| formula | symmetry | case | lab value | theory | result |
|---|---|---|---|---|---|
| B1 rubidium chloride | - | - | static permittivity 5.2 (NaCl type) | HSEsol | static dielectric constant κ 5.1 |
| CuZrP<sub>2</sub>(100) slab | P4/nmm | slab thickness = 7.1 Å | - | PBEsol | specific surface energy 1.59 J/m2 |